Computed values

We ran PBEsol on IrCuAl2 [P4/mmm] (cell parameters taken from NiCuAl2) and found that its frequency of the lowest Γ-point optical mode (negative values denote imaginary frequencies) is 142.5 cm-1.
We ran PBEsol on ordered Ba0.5Sr0.5O [P4/mmm] (12 GPa) and found that its frequency of the lowest Γ-point optical mode (negative values denote imaginary frequencies) is -98.72 cm-1 and its average electronic part of the relative permittivity is 4.249.
When Ca2AsBr [R-3m] is calculated with PBEsol, the frequency of the lowest Γ-point optical mode (negative values denote imaginary frequencies) is 67.46 cm-1, the average electronic part of the relative permittivity is 6.276, the lattice thermal conductivity (κxx + κyy + κzz)/3 at room temperature is 1.617 W m⁻¹ K⁻¹, the lattice thermal conductivity perpendicular to the c axis at room temperature is 1.808 W m⁻¹ K⁻¹, the lattice thermal conductivity parallel to c (300 K) is 1.235 W m⁻¹ K⁻¹ and the Tr(κL)/3 at room temperature with zero isotopic mass variance is 1.628 W m⁻¹ K⁻¹.
We ran PET-OMAD-S (machine-learned potential) on LaYO3 [P-6m2] and found that its frequency of the lowest Γ-point optical mode (negative values denote imaginary frequencies) is 81.92 cm-1.
When HfZr2S6 [P-3m1] is calculated with rev-vdW-DF2, the frequency of the lowest Γ-point optical mode (negative values denote imaginary frequencies) is 23.00 cm-1.
When TiAgAl2 [P4/mmm] is calculated with PET-MAD-S 1.6 (machine-learned potential), the frequency of the lowest Γ-point optical mode (negative values denote imaginary frequencies) is 105.1 cm-1.
When ZrNbSi2 [R-3m] is calculated with SevenNet-0 (machine-learned potential) (remark: doubtful: it relaxed to a cell whose proportions differ from the given one's by over 8%), the frequency of the lowest Γ-point optical mode (negative values denote imaginary frequencies) is 169.4 cm-1.
When RuCuTi2 [P4/mmm] (cell parameters taken from RuCuAl2) is calculated with PBEsol, the frequency of the lowest Γ-point optical mode (negative values denote imaginary frequencies) is 172.2 cm-1, the ρab (phonon-limited, 300 K) is 42.98 μΩ·cm, the ρph(300 K) along c is 25.88 μΩ·cm, the λ is 0.735 and the electron mean free path at room temperature is 3.494 nm.
We ran PBEsol on TiHfCN [P3m1] and found that its frequency of the lowest Γ-point optical mode (negative values denote imaginary frequencies) is 197.1 cm-1, its ρab (phonon-limited, 300 K) is 43.85 μΩ·cm, its ρph(300 K) along c is 22.38 μΩ·cm, its λ is 0.655 and its electron mean free path at room temperature is 4.412 nm.
We ran PET-OMat-S+D3(BJ) (machine-learned potential) on LaPS4 [I-4] and found that its frequency of the lowest Γ-point optical mode (negative values denote imaginary frequencies) is 49.32 cm-1.
We ran MACE-MPA-0 (machine-learned potential) on Mn2HfSnO6 [R3] and found that its frequency of the lowest Γ-point optical mode (negative values denote imaginary frequencies) is 103.0 cm-1.
We ran PBE on CdMgZn2Se4 [P-42m] (biaxially strained by +2.4% in the (110) plane, cell otherwise fixed) and found that its frequency of the lowest Γ-point optical mode (negative values denote imaginary frequencies) is 59.88 cm-1.